TlI(111) with a Bi$_{2}$GeO$_{5}$(110) overlayer was studied in r2SCAN+rVV10, where its work of interfacial separation equals 0.486 J m⁻², its minimum interfacial distance equals 2.65 Å and its potential step due to the interface dipole equals -0.818 eV.
CuS(0001) with a Hf(0001) overlayer was studied in r2SCAN+rVV10, where its work of interfacial separation equals 3.21 J m⁻², its minimum interfacial distance equals 2.44 Å and its contact potential equals -1.11 eV.
Within r2SCAN+rVV10, MgO(100) with a MnF$_{2}$(110) overlayer is found to have a work of interfacial separation of 1.08 J m⁻², a minimum interfacial distance of 1.95 Å and a potential step due to the interface dipole of 1.57 eV.
Fm-3m Al(110) on Fm-3m K2O(111) was studied in r2SCAN+rVV10 (remark: this method failed a lab check: work of separation), where its work of interfacial separation equals 0.419 J m⁻².